[HSE06] yttria (Y2O3) [Ia-3, No. 206], diffusion of the N(O)-Vac(O) complex, bixbyite, 1+ charge state: 3D migration barrier = 1.40 eV, highest saddle-point energy for solute jumps = 1.24 eV
[HSE06] silicon (Si) [Fd-3m, No. 227], Au(i) diffusion, diamond-cubic, 1+ charge state: 3D migration barrier = 0.11 eV
[HSE06] GaN, N migration by the vacancy mechanism, wurtzite, charge +3 (remark: not checked against measurements): activation energy for one hop over the second-shortest distance (3.18 Å) = 2.58 eV
[r2SCAN] aluminum oxide (Al2O3), Ca(i) diffusion, corundum, 2+ charge state (remark: this method missed its lab check): 3D migration barrier = 3.19 eV
[RPA+ on HSE06's orbitals] SiGe, Zr(i) diffusion, ordered zinc-blende, neutral charge state, unpaired electrons: 2 (remark: The program warned of gap_may_close): 3D migration barrier = 2.17 eV
[RPA+ on HSE06's orbitals] indium(III) oxide (In2O3), Sb(i) diffusion, bixbyite, 5+ charge state (remark: In r2SCAN a form with the displaced host atom further from the guest, or the host further rearranged, lies up to 1.4 eV below the lowest compact form; r2SCAN's value in the smaller cell, where this and the later corrections are taken, differs from the larger cell's by 0.22 eV; this method missed its lab check): 3D migration barrier = 1.70 eV
[r2SCAN on a learned potential's paths] o-MAX TiMo2AlC2, Al(i) diffusion, path: the easiest: migration barrier Em = 0.19 eV
[RPA+ on HSE06's orbitals] zinc sulphide (ZnS), Sn(i) diffusion, zinc-blende, 2+ charge state (remark: In r2SCAN a form with the displaced host atom further from the guest, or the host further rearranged, lies up to 0.2 eV below the lowest compact form; this method missed its lab check): 3D migration barrier = 0.43 eV
[RPA+ on r2SCAN's orbitals] stannous oxide (SnO), Ag(i) diffusion, tetragonal, 1+ charge state (remark: this method missed its lab check): diffusion barrier in the (0 0 1) plane = 0.34 eV
[HSE06] tungsten disulphide (WS2) [P63/mmc, No. 194], Mn(i) diffusion, bulk 2H, 2+ charge state, unpaired electrons: 5: migration energy in the (0 0 1) plane = 0.84 eV
[HSE06 on a learned potential's paths] orthorhombic LaYO3 [Pnma], La migration by the vacancy mechanism, charge: 3, path: the easiest: migration barrier Em = 3.08 eV
[r2SCAN] scandia (Sc2O3) [Ia-3, No. 206], Co(i) diffusion, bixbyite, 3+ charge state (remark: r2SCAN's barrier changed by -0.30 eV from the smaller supercell to the larger, so it may not be converged in the cell's size; At the highest saddle the closed shell isn't the lowest electronic state; If the spin changes on the way, to 2 unpaired electrons, the barrier in r2SCAN in the smaller cell could be as low as 2.16 eV; If the spin changes on the way, to 4 unpaired electrons, the barrier in r2SCAN could be as low as 2.07 eV; If the spin changes on the way, to 4 unpaired electrons, the barrier in HSE06 could be as low as 1.94 eV): 3D migration barrier = 2.96 eV